BaCuVTe3 (Cmcm, no. 63) by r2SCAN+rVV10 -> distance to the convex hull 54 meV/atom, cohesive energy 4.06 eV atom⁻¹, density of states at the Fermi energy 0.46 per eV per atom, bare linear specific-heat coefficient γb 6.54 mJ/(mol K²), density 6.38 g/cc, formation energy per atom including spin-orbit coupling -0.920 eV atom⁻¹
LaPdPb2Si (I4mm) by PBEsol+DMFT -> electronic specific heat coefficient Cel/T 3.675 mJ/(mol K²)
Ti (Ibam) by PBEsol+DMFT -> electronic specific heat coefficient Cel/T 3.440 mJ/(mol K²); vs experiment: Ti (P63/mmc): Sommerfeld coefficient 3.3 mJ/(mol K²) (low temperature)
Ca2RuGa6 (P-3m1, no. 164) by r2SCAN -> distance to the convex hull 105 meV/atom, cohesive energy 3.50 eV atom⁻¹, density of states at the Fermi energy 0.30 per eV per atom, bare linear specific-heat coefficient γb 6.39 mJ/(mol K²), density 5.94 g/cc
MgGa2SnAs4 (I-42m, no. 121) by r2SCAN+rVV10 -> vibrational entropy at 50 K 33.6 J/(mol K), vibrational entropy at 100 K 93.6 J/(mol K), vibrational entropy at 200 K 196.0 J/(mol K), vibrational entropy at 298 K 268.0 J/(mol K), vibrational entropy at 600 K 401.6 J/(mol K), vibrational entropy at 1000 K 502.4 J/(mol K)
BaCr2As2 (I4/mmm, no. 139) by r2SCAN -> vibrational entropy at 50 K 24.5 J/(mol K), vibrational entropy at 100 K 69.5 J/(mol K), vibrational entropy at 200 K 138.5 J/(mol K), vibrational entropy at 298 K 184.5 J/(mol K), vibrational entropy at 600 K 269.5 J/(mol K), vibrational entropy at 1000 K 332.5 J/(mol K)
amorphous Si-doped Al2O3 (23 cation % Si) by r2SCAN+rVV10 (remark: a learned potential made the glass) -> vibrational entropy S_vib at 300 K 1.58 k_B per atom, zero-point energy per atom 94.7 meV/atom
Sc4MnGe8 (Pmm2, no. 25) by r2SCAN -> distance to the convex hull 88 meV/atom, cohesive energy 4.37 eV atom⁻¹, density of states at the Fermi energy 0.41 per eV per atom, bare linear specific-heat coefficient γb 12.7 mJ/(mol K²), density 5.73 g/cc
CaFe2AsN (Cmcm, no. 63) by r2SCAN -> distance to the convex hull 0.0 meV/atom, cohesive energy 4.49 eV atom⁻¹, density of states at the Fermi energy 0.06 per eV per atom, bare linear specific-heat coefficient γb 0.75 mJ/(mol K²), density 5.56 g/cc
FeCo5B2 (P21, no. 4) by PBEsol+DMFT -> electronic specific heat coefficient Cel/T 88.56 mJ/(mol K²)
Ti3Si2 (P63/mmc, no. 194) by PBEsol, harmonic, at constant volume -> constant-volume heat capacity at 298 K (PBEsol, harmonic approximation) 107.5 J/(mol K)
TaNi2Al5 (I4/mmm, no. 139) by r2SCAN -> distance to the convex hull 48 meV/atom, cohesive energy 4.90 eV atom⁻¹, density of states at the Fermi energy 0.29 per eV per atom, bare linear specific-heat coefficient γb 5.44 mJ/(mol K²), density 6.55 g/cc, formation energy per atom including spin-orbit coupling -0.496 eV atom⁻¹
amorphous Hf18.4Al12.4Ti4.6O64.6 by r2SCAN+rVV10 (remark: a learned potential made the glass) -> vibrational entropy S_vib at 300 K 2.10 k_B per atom, zero-point energy per atom 76.2 meV/atom
LaGa2Sn (P4/mmm) by r2SCAN -> distance to the convex hull 132 meV/atom, cohesive energy 3.73 eV atom⁻¹, density of states at the Fermi energy 0.56 per eV per atom, bare linear specific-heat coefficient γb 5.28 mJ/(mol K²), density 6.91 g/cc, formation energy per atom including spin-orbit coupling -0.514 eV atom⁻¹
Zr2Au3Al (Fmmm) by r2SCAN -> distance to the convex hull 35 meV/atom, cohesive energy 4.83 eV atom⁻¹, density of states at the Fermi energy 0.52 per eV per atom, bare linear specific-heat coefficient γb 7.38 mJ/(mol K²), density 12.12 g/cc, formation energy per atom including spin-orbit coupling -0.664 eV atom⁻¹
YPt2Cu3 (P6/mmm, no. 191) by r2SCAN -> distance to the convex hull 17 meV/atom, cohesive energy 5.12 eV atom⁻¹, density of states at the Fermi energy 0.27 per eV per atom, bare linear specific-heat coefficient γb 3.78 mJ/(mol K²), density 11.63 g/cc, formation energy per atom including spin-orbit coupling -0.573 eV atom⁻¹
Ba3CuAu (C2/m) by r2SCAN+rVV10 -> distance to the convex hull 32 meV/atom, cohesive energy 3.21 eV atom⁻¹, density of states at the Fermi energy 0.80 per eV per atom, bare linear specific-heat coefficient γb 9.40 mJ/(mol K²), density 5.60 g/cc, formation energy per atom including spin-orbit coupling -0.288 eV atom⁻¹
Sc2Ir5B4 (Fmmm) by r2SCAN -> distance to the convex hull 53 meV/atom, cohesive energy 6.95 eV atom⁻¹, density of states at the Fermi energy 0.30 per eV per atom, bare linear specific-heat coefficient γb 7.8 mJ/(mol K²), density 12.59 g/cc, formation energy per atom including spin-orbit coupling -0.718 eV atom⁻¹
Ca6N2Se3 (R-3c, no. 167) by r2SCAN -> CV,m at 50 K 66 J/(mol K), CV,m at 100 K 151 J/(mol K), CV,m at 200 K 223 J/(mol K), CV,m at 298 K 248 J/(mol K), CV,m at 600 K 267 J/(mol K), CV,m at 1000 K 272 J/(mol K)
ZrCoCuSi2 (I-4m2, no. 119) by r2SCAN -> distance to the convex hull 21 meV/atom, cohesive energy 5.33 eV atom⁻¹, density of states at the Fermi energy 0.29 per eV per atom, bare linear specific-heat coefficient γb 3.35 mJ/(mol K²), density 6.48 g/cc
HfTi2Ni2Pd2As4 (Pm, no. 6) by r2SCAN -> distance to the convex hull 44 meV/atom, cohesive energy 4.81 eV atom⁻¹, density of states at the Fermi energy 0.16 per eV per atom, bare linear specific-heat coefficient γb 4.2 mJ/(mol K²), density 8.44 g/cc, formation energy per atom including spin-orbit coupling -0.747 eV atom⁻¹
MgPt7Ge2Bi2 (I4/mmm, no. 139) by r2SCAN -> distance to the convex hull 69 meV/atom, cohesive energy 4.90 eV atom⁻¹, density of states at the Fermi energy 0.43 per eV per atom, bare linear specific-heat coefficient γb 12.1 mJ/(mol K²), density 13.73 g/cc, formation energy per atom including spin-orbit coupling -0.365 eV atom⁻¹
Ni3AgSi6 (R-3m, no. 166) by r2SCAN -> distance to the convex hull 29 meV/atom, cohesive energy 4.77 eV atom⁻¹, density of states at the Fermi energy 0.16 per eV per atom, bare linear specific-heat coefficient γb 3.8 mJ/(mol K²), density 5.44 g/cc
Au8InSb2 (P-1) by r2SCAN -> distance to the convex hull 64 meV/atom, cohesive energy 3.18 eV atom⁻¹, density of states at the Fermi energy 0.31 per eV per atom, bare linear specific-heat coefficient γb 8.0 mJ/(mol K²), density 13.96 g/cc, formation energy per atom including spin-orbit coupling 0.001 eV atom⁻¹
Pt2GeSi (P21/m) by r2SCAN -> distance to the convex hull 9 meV/atom, cohesive energy 5.56 eV atom⁻¹, density of states at the Fermi energy 0.23 per eV per atom, bare linear specific-heat coefficient γb 2.16 mJ/(mol K²), density 12.92 g/cc, formation energy per atom including spin-orbit coupling -0.555 eV atom⁻¹
CuAl2-type FeGe2, P = 3 GPa by PBEsol+DMFT -> electronic specific heat coefficient Cel/T 29.376 mJ/(mol K²)
LaRuZn11 (C2/m) by r2SCAN -> distance to the convex hull 48 meV/atom, cohesive energy 2.25 eV atom⁻¹, density of states at the Fermi energy 0.36 per eV per atom, bare linear specific-heat coefficient γb 10.9 mJ/(mol K²), density 7.76 g/cc
ScFeC2 (Amm2, no. 38) by PBEsol+DMFT -> electronic specific heat coefficient Cel/T 13.328 mJ/(mol K²)
gamma-MoC, ε_biax = -2% in the (0001) plane by PBEsol+DMFT -> electronic specific heat coefficient Cel/T 0.982 mJ/(mol K²); vs experiment: unstrained MoC (phase not stated): Sommerfeld coefficient 4.4 mJ/(mol K²) (nearly stoichiometric, composition closest to 1:1)
ScZr2Ni9 (R-3m) by r2SCAN -> distance to the convex hull 52 meV/atom, cohesive energy 5.16 eV atom⁻¹, density of states at the Fermi energy 0.86 per eV per atom, bare linear specific-heat coefficient γb 24.5 mJ/(mol K²), density 8.03 g/cc
Sr2NiSn3 (Fmmm, no. 69) by r2SCAN -> distance to the convex hull 70 meV/atom, cohesive energy 3.55 eV atom⁻¹, density of states at the Fermi energy 0.48 per eV per atom, bare linear specific-heat coefficient γb 6.78 mJ/(mol K²), density 5.58 g/cc, formation energy per atom including spin-orbit coupling -0.543 eV atom⁻¹
Sr2ZnNbO6 (C2/m, no. 12) by r2SCAN -> distance to the convex hull 69 meV/atom, cohesive energy 5.51 eV atom⁻¹, density of states at the Fermi energy 0.30 per eV per atom, bare linear specific-heat coefficient γb 7.1 mJ/(mol K²), density 5.68 g/cc